Calculated properties

PBEsol predicts that CrY2CaO6 (R-3) has a volume of the conventional unit cell (hexagonal axes, Z = 3) of 373.5 Å³ and a volume per atom of 12.45 Å³. PBEsol predicts that Ga4As3Bi (Amm2) has a volume of the conventional unit cell of 396.7 Å³, a number of atoms in the cell of 16 and a volume per atom of 24.79 Å³. CHGNet 0.3.0 (machine-learned potential) gives W4GaAlC2 (P-6m2) a volume of the conventional unit cell of 107.5 Å³ and a number of atoms in the cell of 8. r2SCAN predicts that AlOs3 (Fm-3m) has a volume of the conventional unit cell of 226.6 Å³, a number of atoms in the cell of 16 and a volume per atom of 14.16 Å³. PBEsol gives half-Heusler HfPtGe (F-43m) a volume of the conventional unit cell of 227.0 Å³ and a number of formula units Z of 4. r2SCAN gives SrLi2GeS4 (I-42m) a volume of the conventional unit cell of 336.8 Å³ and a number of atoms in the cell of 16. PBEsol gives BaFeAsO6 (P312) (remark: not the ground state) a volume of the conventional unit cell (9 atoms) of 120.1 Å³. rigid-ion Morse (force field) gives ordered Mg0.5Zn0.5SiO3 (C2/c) a volume of the conventional unit cell of 444.2 Å³ and a number of atoms in the cell of 40. GFN1-xTB (tight binding) predicts that GaIn5P5As (P3m1) has a volume of the conventional unit cell (12 atoms) of 311.4 Å³ and a volume per atom of 25.95 Å³. PBE gives CdSO4 (Cmcm) a volume of the conventional unit cell (24 atoms) of 332.6 Å³. HSE06 gives In2CuAgSe2S2 (P1) a volume of the conventional unit cell (8 atoms) of 197.9 Å³. SG4 gives Sn8Co (P-62m) a volume of the conventional unit cell of 216.6 Å³ and a number of atoms in the cell of 9. PBE predicts that HgTe (P3221) has a volume of the conventional unit cell of 198.8 Å³ and a number of formula units Z of 3. r2SCAN predicts that Ti3C2 (C2/m) has a volume of the conventional unit cell (Z = 4) of 242.4 Å³ and a volume per atom of 12.12 Å³. PBEsol predicts that Ru3CoV2GeAs (Pmm2) has a volume of the conventional unit cell (Z = 1) of 103.6 Å³. r2SCAN+rVV10 predicts that AgAsSe2 (P3m1) has a volume of the conventional unit cell (Z = 1) of 106.2 Å³.